Computed values

At the DFT (r2SCAN) level, hexagonal MgZnSe2 (space group P-6m2) shows a cell volume V of 94.02 Å³ and a number of formula units Z of 1. According to HSE06+D3, orthorhombic Si2H2S3 (space group Pnma) has a cell volume V (Z = 4) of 527.0 Å³. At the PET-OMat-S (machine-learned potential) level, tetragonal Zn2SeTe (space group P4/mmm) shows a cell volume V of 87.48 Å³ and a number of formula units Z of 1. At the DFT (PBE) level, Ba3CdSn4O12 (space group Pmm2) shows a cell volume V (20 atoms) of 293.4 Å³. According to r²SCAN+rVV10, orthorhombic MoAg3 (space group Pmmm) has a cell volume V of 66.01 Å³ and a number of formula units Z of 1. At the DFT (PBEsol) level, orthorhombic TiIrPtCo (space group Pmmm) shows a cell volume V (4 atoms) of 53.21 Å³. According to PET-MAD-S 1.6 (machine-learned potential), Na4SbVAs4 (space group I222) has a cell volume V of 536.1 Å³, a number of atoms in the cell of 20 and a volume per atom of 26.80 Å³. According to MACE-MPA-0 (machine-learned potential), orthorhombic Zr2TaNi4Si4 (space group Imm2) has a cell volume V of 306.5 Å³ and a number of formula units Z of 2. According to DFT (PBEsol), trigonal Pb3SSeTe (space group P3m1) has a cell volume V of 174.1 Å³, a number of formula units Z of 1 and a volume per atom of 29.02 Å³. According to hybrid DFT (HSE06), rhombohedral rubidium hexafluoroantimonate (space group R-3) has a cell volume V (hexagonal axes) of 425.3 Å³, a number of atoms in the cell of 24 and a volume per atom of 17.72 Å³. According to DFT (r2SCAN), orthorhombic Pb2SnSSe2 (space group Imm2) has a cell volume V (12 atoms) of 335.3 Å³. According to DFT (r2SCAN), rhombohedral In3Ga4P4As3 (space group R3m) has a cell volume V (hexagonal axes, Z = 3) of 993.6 Å³ and a volume per atom of 23.66 Å³. At the MACE-MPA-0 (machine-learned potential) level, monoclinic Pd3Ge4 (space group C2/m) shows a cell volume V (Z = 2) of 249.5 Å³. According to PET-OMAD-S (machine-learned potential), orthorhombic HfNb2AlC4 (space group Pmmm) has a cell volume V (Z = 1) of 87.96 Å³ and a volume per atom of 10.99 Å³. According to DFT (r2SCAN), cubic HfV3 (space group Fm-3m) has a cell volume V (Z = 4) of 244.3 Å³. According to DFT (PBEsol), BaLaFe2O6 (space group Fm-3m) has a cell volume V (40 atoms) of 458.4 Å³ and a volume per atom of 11.46 Å³.